Simulation summary

Ba12Rh5Ag (C2/m)
functional: Meep, on r²SCAN+rVV10
wire grid polariser extinction ratio (ER) at 365 nm: 20.2 dB
wire grid polariser transmission at 365 nm: 64 %

InGa3N4 (P-43m)
functional: Meep, on r²SCAN with the gap of HSE06
wire grid polariser extinction ratio (ER) at 365 nm: 4.1 dB
wire grid polariser transmission at 365 nm: 87 %